Computed values

compound, space group, functional, absolute value of the spin moment μ_S at the Pu site (SOC included) [μB], total spin mag. moment incl. SO coupling [μB per formula unit]
CsNaPuO3, P21/m, r²SCAN, 3.34, 3.85